Calculations on BaCa2LaAu (P4/mmm, No. 123) with r2SCAN yield a ħω_p (intraband, unscreened) of 2.50 eV, a smallest principal Drude plasma energy ħω_p of 2.33 eV, a position of the lowest plasmon resonance of 3.93 eV, an energy width of the transparent range above the plasmon of 0.00 eV, a plasmonic FOM (−Re ε/Im ε) at 633 nm of 0.58 and a solar absorptance of an opaque sample of 40 %.

With r2SCAN, we obtain for Ag2Au2Bi (C2/m) a ħω_p (intraband, unscreened) of 5.51 eV, a smallest principal Drude plasma energy ħω_p of 4.85 eV, a plasmonic FOM (−Re ε/Im ε) at 633 nm of 0.59, a solar absorptance of an opaque sample of 30 %, a VLT (10 nm film) of 21 % and a width of the energy range where the principal components of Re ε differ in sign of 0.00 eV.

Calculations on Mg3Ni2PdIn3 (P-62m, No. 189) with r2SCAN yield a ħω_p (intraband, unscreened) of 4.86 eV, a smallest principal Drude plasma energy ħω_p of 4.53 eV, a position of the lowest plasmon resonance of 12.08 eV, a plasmonic FOM (−Re ε/Im ε) at 633 nm of 0.16, a solar absorptance of an opaque sample of 35 % and a VLT (10 nm film) of 23 %.

With r2SCAN, we obtain for La4RhGe (C2/c, No. 15) a ħω_p (intraband, unscreened) of 2.22 eV, a smallest principal Drude plasma energy ħω_p of 1.85 eV, a position of the lowest plasmon resonance of 9.76 eV, a plasmonic FOM (−Re ε/Im ε) at 633 nm of 0.02, a solar absorptance of an opaque sample of 42 % and a VLT (10 nm film) of 23 %.

With r2SCAN, we obtain for La2Rh3PdSn2 (P3m1, No. 156) a ħω_p (intraband, unscreened) of 4.32 eV, a smallest principal Drude plasma energy ħω_p of 3.24 eV, a position of the lowest plasmon resonance of 12.09 eV, a plasmonic FOM (−Re ε/Im ε) at 633 nm of 0.10, a solar absorptance of an opaque sample of 42 % and a VLT (10 nm film) of 31 %.

Calculations on Pt2ZnIn (I4/mmm) with r2SCAN yield a ħω_p (intraband, unscreened) of 7.40 eV, a smallest principal Drude plasma energy ħω_p of 6.19 eV, a position of the lowest plasmon resonance of 13.92 eV, a plasmonic FOM (−Re ε/Im ε) at 633 nm of 0.40, a solar absorptance of an opaque sample of 36 % and a VLT (10 nm film) of 41 %.

With r2SCAN, we obtain for La3AgIn3Ge2 (P-62m, No. 189) a ħω_p (intraband, unscreened) of 2.53 eV, a smallest principal Drude plasma energy ħω_p of 2.31 eV, a position of the lowest plasmon resonance of 12.04 eV, a solar absorptance of an opaque sample of 42 %, a VLT (10 nm film) of 20 % and a width of the energy range where the principal components of Re ε differ in sign of 0.00 eV.

Calculations on ZrV2B6 (P6/mmm) with r2SCAN yield a ħω_p (intraband, unscreened) of 3.87 eV, a position of the lowest plasmon resonance of 10.90 eV, a plasmonic FOM (−Re ε/Im ε) at 633 nm of 0.08, a solar absorptance of an opaque sample of 42 %, a VLT (10 nm film) of 29 % and an average interband contribution to Im(ε) in the 800–2500 nm range of 41.